First-principles data

1. ScTi4P5 (#194): r²SCAN+rVV10 cell volume V 318.8 Å³, number of formula units Z 2
2. ordered Zr0.75Ti0.25Te3 (#8): r²SCAN+D3(BJ) cell volume (32 atoms) 924.2 Å³
3. LiSn2Te3 (Immm): r²SCAN+rVV10 unit cell volume 345.6 Å³, number of formula units Z 2
4. AgAlCl5 (C2/c): r²SCAN+rVV10 cell volume V (Z = 4) 741.7 Å³
5. B2 CuZr: PBE conventional cell volume (Z = 1) 35.08 Å³
6. zinc-blende beryllium selenide: PET-OMat-S (machine-learned potential) cell volume V 139.0 Å³, number of formula units Z 4
7. Ag2ZnPbS4 (#82): ωB97X conventional cell volume 387.2 Å³, number of formula units Z 2
8. Mo2Ni3Pt4 (#12): r²SCAN unit cell volume 245.9 Å³, number of formula units Z 2
9. HfCuZn (P-62m): r²SCAN cell volume 140.5 Å³, number of atoms in the cell 9
10. Ti2InN (P63/mmc): r²SCAN unit cell volume (8 atoms) 114.4 Å³
11. InGaSe2 (P-6m2): PBE+D3(BJ) unit cell volume 214.7 Å³, number of formula units Z 2
12. Mg2MnWN4 (#2): r²SCAN unit cell volume (16 atoms) 152.2 Å³
13. BiMnGaO5 (#2): r²SCAN+U cell volume V (16 atoms) 187.5 Å³, volume per atom 11.72 Å³
14. Mg2CdZn3O6 (#156): PBEsol conventional cell volume 121.2 Å³, number of formula units Z 1, volume per atom 10.10 Å³
15. Ga2AlSb3 (#119): PBEsol cell volume 346.1 Å³, number of atoms in the cell 12
16. ordered In0.2Al0.8As0.2Sb0.6P0.2 (#8): HSE06 cell volume V (20 atoms) 541.9 Å³, volume per atom 27.10 Å³